DFT results

wurtzite AlN in P63mc, Zr on Al's site next to Zr on Al's site by HSE06 => (+/2+) defect level above the top of the valence band 3.46 eV, (+/2+) defect level below the bottom of the conduction band 2.14 eV, (0/+) defect level above the top of the valence band 4.05 eV, (0/+) defect level below the bottom of the conduction band 1.55 eV, (−/0) defect level above the top of the valence band 4.78 eV, (−/0) defect level below the bottom of the conduction band 0.82 eV
monoclinic Ca<sub>4</sub>Al<sub>2</sub>Si<sub>2</sub>O<sub>11</sub> in C2, Li<sub>Ca</sub>, 2a site at (0, 0, 0) by DD-RSH-CAM (remark: further charges may be stable) => (−/0) defect level above the top of the valence band 2.17 eV, (−/0) defect level below the bottom of the conduction band 6.21 eV
In3AlN4 in Cm, Fe on In's site, site 2a at 0 0 0 by HSE06 => (0/+) defect level above the top of the valence band 0.08 eV, (0/+) defect level below the bottom of the conduction band 1.33 eV
tetragonal lithium calcium germanate in I-42m, N<sub>O</sub> by r2SCAN with HSE06 band edges => (0/+) defect level above the top of the valence band 1.45 eV, (0/+) defect level below the bottom of the conduction band 4.73 eV, (−/0) defect level above the top of the valence band 2.83 eV, (−/0) defect level below the bottom of the conduction band 3.35 eV
monoclinic indium gallium zinc oxide in P2/m, (Sn<sub>In</sub> + Zn<sub>Ga</sub>) complex, long-range-ordered alloy by HSE06 => (0/+) defect level above the top of the valence band 0.35 eV, (0/+) defect level below the bottom of the conduction band 2.63 eV
monoclinic Ca<sub>4</sub>GeN<sub>4</sub> in P2<sub>1</sub>/c, Li<sub>Ca</sub>, atomic position 4e: 0.42, 0.24, 0.46 by r2SCAN with HSE06 band edges => (0/3+) defect level above the top of the valence band 0.65 eV, (0/3+) defect level below the bottom of the conduction band 1.81 eV, (−/0) defect level above the top of the valence band 0.68 eV, (−/0) defect level below the bottom of the conduction band 1.78 eV
rhombohedral lithium antimony hexafluoride in R-3, F<sub>i</sub> by r2SCAN with HSE06 band edges => (0/+) defect level above the top of the valence band 1.78 eV, (0/+) defect level below the bottom of the conduction band 5.99 eV, (−/0) defect level above the top of the valence band 3.57 eV, (−/0) defect level below the bottom of the conduction band 4.19 eV
CaIn2P2 in P63/mmc, N on P's site by r2SCAN with HSE06 band edges => (−/0) defect level above the top of the valence band 0.99 eV, (−/0) defect level below the bottom of the conduction band 0.13 eV, (2−/−) defect level above the top of the valence band 1.10 eV, (2−/−) defect level below the bottom of the conduction band 0.02 eV